Calculated properties

At the DFT (r2SCAN) level, Ca3PtZn3 [C2/m] shows a Drude plasma frequency of 3.49 eV, a Fermi-surface rms average of v_F of 4.52 ×10⁵ m/s, a figure of merit ρ_0λ of 20.6 ×10⁻¹⁶ Ω m², a min. plasma freq. of 2.78 eV, a maximum plasma frequency of 4.05 eV and a product of bulk resistivity and mean free path (ρ_0λ) along the optimal axis of 16.0 ×10⁻¹⁶ Ω m².

At the DFT (r2SCAN) level, LaCu9Zn2 [I41/amd] shows a Drude plasma frequency of 3.92 eV, a Fermi-surface rms average of v_F of 4.26 ×10⁵ m/s, a figure of merit ρ_0λ of 15.0 ×10⁻¹⁶ Ω m², a min. plasma freq. of 3.57 eV, a maximum plasma frequency of 4.55 eV and a product of bulk resistivity and mean free path (ρ_0λ) along the optimal axis of 11.9 ×10⁻¹⁶ Ω m².

According to DFT (r2SCAN), Ba2Au3GaGe4 [P-4m2] has a Drude plasma frequency of 3.68 eV, a Fermi-surface rms average of v_F of 5.61 ×10⁵ m/s, a figure of merit ρ_0λ of 22.1 ×10⁻¹⁶ Ω m², a min. plasma freq. of 2.18 eV, a maximum plasma frequency of 4.24 eV and a product of bulk resistivity and mean free path (ρ_0λ) along the optimal axis of 17.2 ×10⁻¹⁶ Ω m².

According to DFT (r2SCAN), Y2RuRhZn [Imm2] has a Drude plasma frequency of 3.72 eV, a Fermi-surface rms average of v_F of 4.56 ×10⁵ m/s, a figure of merit ρ_0λ of 17.8 ×10⁻¹⁶ Ω m², a min. plasma freq. of 3.62 eV, a maximum plasma frequency of 3.77 eV and a product of bulk resistivity and mean free path (ρ_0λ) along the optimal axis of 16.5 ×10⁻¹⁶ Ω m².

According to DFT (r2SCAN), Sr2Zn4GaSn3 [P-4m2] has a Drude plasma frequency of 4.37 eV, a Fermi-surface rms average of v_F of 8.61 ×10⁵ m/s, a figure of merit ρ_0λ of 24.6 ×10⁻¹⁶ Ω m², a min. plasma freq. of 1.80 eV, a maximum plasma frequency of 5.19 eV and a product of bulk resistivity and mean free path (ρ_0λ) along the optimal axis of 18.0 ×10⁻¹⁶ Ω m².

According to DFT (r2SCAN), Ce3In5 [Cmcm] has a Drude plasma frequency of 2.37 eV, a Fermi-surface rms average of v_F of 2.80 ×10⁵ m/s, a min. plasma freq. of 2.18 eV and a maximum plasma frequency of 2.55 eV.

At the DFT (r2SCAN) level, Ti2W3As4 [Cm] shows a Drude plasma frequency of 1.86 eV, a Fermi-surface rms average of v_F of 2.66 ×10⁵ m/s, a figure of merit ρ_0λ of 40.0 ×10⁻¹⁶ Ω m², a min. plasma freq. of 1.74 eV, a maximum plasma frequency of 1.93 eV and a product of bulk resistivity and mean free path (ρ_0λ) along the optimal axis of 37.6 ×10⁻¹⁶ Ω m².

At the DFT (r2SCAN) level, Y2RhSn4 [Amm2] shows a Drude plasma frequency of 3.69 eV, a Fermi-surface rms average of v_F of 5.22 ×10⁵ m/s, a figure of merit ρ_0λ of 20.0 ×10⁻¹⁶ Ω m², a min. plasma freq. of 2.59 eV, a maximum plasma frequency of 4.38 eV and a product of bulk resistivity and mean free path (ρ_0λ) along the optimal axis of 13.9 ×10⁻¹⁶ Ω m².

At the DFT (r2SCAN) level, ZrNb3 [Cmcm] shows a Drude plasma frequency of 5.33 eV, a Fermi-surface rms average of v_F of 4.03 ×10⁵ m/s, a figure of merit ρ_0λ of 7.72 ×10⁻¹⁶ Ω m², a min. plasma freq. of 5.15 eV, a maximum plasma frequency of 5.56 eV and a product of bulk resistivity and mean free path (ρ_0λ) along the optimal axis of 7.05 ×10⁻¹⁶ Ω m².

At the DFT (r2SCAN) level, PtAg3Au12 [P4/mmm] shows a Drude plasma frequency of 6.95 eV, a Fermi-surface rms average of v_F of 10.9 ×10⁵ m/s, a figure of merit ρ_0λ of 11.7 ×10⁻¹⁶ Ω m², a min. plasma freq. of 6.88 eV, a maximum plasma frequency of 7.08 eV and a product of bulk resistivity and mean free path (ρ_0λ) along the optimal axis of 11.1 ×10⁻¹⁶ Ω m².

At the DFT (r2SCAN) level, Ti2TaCo3 [P4/mmm] shows a Drude plasma frequency of 3.78 eV, a Fermi-surface rms average of v_F of 3.42 ×10⁵ m/s, a figure of merit ρ_0λ of 14.0 ×10⁻¹⁶ Ω m², a min. plasma freq. of 3.51 eV, a maximum plasma frequency of 3.91 eV and a product of bulk resistivity and mean free path (ρ_0λ) along the optimal axis of 13.7 ×10⁻¹⁶ Ω m².

At the DFT (r2SCAN) level, Sc4NiRh2Au [R-3m] shows a Drude plasma frequency of 5.85 eV, a Fermi-surface rms average of v_F of 6.23 ×10⁵ m/s, a figure of merit ρ_0λ of 9.21 ×10⁻¹⁶ Ω m², a min. plasma freq. of 5.83 eV, a maximum plasma frequency of 5.85 eV and a product of bulk resistivity and mean free path (ρ_0λ) along the optimal axis of 9.18 ×10⁻¹⁶ Ω m².